Simulation summary

r2SCAN+U run on Ag3NiF6 (No. 14) finished: Nv at 300 K = 2.8e+21 per cm³, energy separation to the next valence band of the same spin = 0.00 eV, energy spacing ΔE between the α- and β-spin valence-band tops = 0.01 eV
r2SCAN + SOC run on Zn2GeTe4 (I-42m) (remark: The undoped crystal's own electrons and holes change the coefficient by 10 μV/K or more up to 10¹⁸ per cm³ at 600 K and up to 10¹⁹ at 900 K, and the second set's often at heavier doping and lower temperature too. Those values hang on the gap, and on giving electrons and holes the same relaxation time. r2SCAN usually makes a gap too narrow. HSE06 gives these bands a gap of 0.88 eV) finished: thermoelectric power of the undoped crystal at 300 K with density-of-states scattering = -369 uV/K, thermoelectric power of the undoped crystal at 600 K with density-of-states scattering = -197 uV/K, thermoelectric power of the undoped crystal at 900 K with density-of-states scattering = -112 uV/K
r2SCAN meta-GGA run on LaMgGe (No. 129) finished: bulk resistivity times mean free path along the axis where the product is largest = 52.3 ×10⁻¹⁶ Ω m², degree of spin polarization of the current = 47 %
r2SCAN meta-GGA run on CdPt5Sb (No. 123) finished: lowest zone-centre optic mode frequency (negative when imaginary) = 67.10 1/cm
LDA (VWN) run on TaMo2N3 (No. 155) finished: computed bandgap energy = 0.00 eV
DFT-LDA run on Ti3Mo2, slab cut parallel to the (0001) plane, slab thickness ca. 9 Å, Miller indices {111} referred to the underlying cubic lattice finished: DOS near EF (about ±0.2 eV) = 1.295 states/eV per atom
HSE06 hybrid DFT run on Mg2PbSiP4 (I-4) finished: ρ_calc = 3.613 g/cc, average distance from each atom to its closest neighbor = 2.370 Å, a-axis length = 5.820 Å, lattice parameter c = 11.07 Å, average distance from the Pb site to its 4 nearest neighbors = 2.596 Å
r2SCAN meta-GGA run on Ta8NbMo2 (No. 12) finished: shortest Ta–Mo distance = 2.73 Å, shortest Ta–Nb distance = 2.76 Å
r2SCAN + SOC run on ReO2F3 (No. 14), electrons as charge carriers (remark: The electrons are so heavy that they may hop rather than move in bands, which the calculation assumes) finished: 300 K Seebeck coefficient when doped to 1e+18 carriers per cubic centimeter = -803 uV/K, 300 K Seebeck coefficient when doped to 1e+19 carriers per cubic centimeter = -605 uV/K, 300 K Seebeck coefficient when doped to 1e+20 carriers per cubic centimeter = -406 uV/K, 300 K Seebeck coefficient when doped to 1e+21 carriers per cubic centimeter = -207 uV/K
HISS run on Al2S2Se (No. 12), isolated sheet, 4-layer stack finished: valence band maximum below the vacuum level = 6.80 eV
r2SCAN+rVV10 with HSE06 band edges run on MoSe2 (0001) [P63/mmc] on a CsO (010) [Immm] substrate finished: valence band offset (MoSe2 relative to CsO) = -0.282 eV, conduction band offset (MoSe2 relative to CsO) = -2.11 eV
r2SCAN meta-GGA run on CoRh3Al10 (No. 194) finished: modulus of rigidity (G) = 91 GPa, Young's modulus E = 226 GPa
HSE06 hybrid DFT run on TiZrO4 (No. 12), uniaxial [001] strain of +3% finished: optical reflectivity at a wavelength of 589 nm = 12.87 %, real refractive index (589 nm) = 2.119, absorption index k at 589 nm = 0.000, real refractive index (193 nm) = 2.135, absorption index k at 193 nm = 1.253 [measured: TiZrO4 (Pbcn): refractive index 2.2 (film, at 500 nm)]
r2SCAN meta-GGA run on MgCd4Se2Te3 (No. 160), P = 2 GPa finished: lowest zone-centre optic mode frequency (negative when imaginary) = 20.12 1/cm
r2SCAN meta-GGA run on Pd4InSb3 (No. 44) finished: second-order elastic constant C11 = 150 GPa, second-order elastic constant C12 = 92.6 GPa, second-order elastic constant C13 = 109 GPa, second-order elastic constant C22 = 161 GPa, second-order elastic constant C23 = 93.4 GPa, second-order elastic constant C33 = 145 GPa
DFT (PBEsol) run on AgZn2InSe4 (I-42m) finished: lowest zone-centre optic mode frequency (negative when imaginary) = 44.55 1/cm